DFT results

Within GGA-PBEsol, KAgCl2 (potassium dichloroargentate) (R-3m) is found to have a unit cell volume (hexagonal axes, 12 atoms) of 442.3 Å³. AsSeU (P4/nmm) was studied in PET-OMat-S (machine-learned potential), where its unit cell volume (Z = 2) equals 132.3 Å³. Al5CoO18Te3 (P321) was studied in r2SCAN meta-GGA, where its unit cell volume (27 atoms) equals 256.5 Å³. MgLa2GeO6 (R-3) was studied in HSE06 hybrid DFT, where its unit cell volume (hexagonal axes, Z = 3) equals 350.2 Å³ and its volume per atom equals 11.67 Å³.